Computed values

crystal; method; specific heat capacity at 300 K [kJ/(kg K)]
rock-salt BaO; r²SCAN; 0.314